Simulation summary

| Compound | Symmetry | Theory | Result |
|---|---|---|---|
| PtZnOSe | R3m | optB86b-vdW | conventional cell volume (hexagonal axes) 183.6 Å³; number of formula units Z 3; volume per atom 15.30 Å³ |
| CrAsO3 | Pnma | DFT-PBE | unit cell volume (20 atoms) 213.8 Å³; volume per atom 10.69 Å³ |
| Th3PaO8 | Cmmm | r2SCANh | unit cell volume 345.8 Å³; number of atoms in the cell 24; volume per atom 14.41 Å³ |
| LiInCr4O8 | F-43m | r2SCAN+U | cell volume (Z = 4) 599.2 Å³ |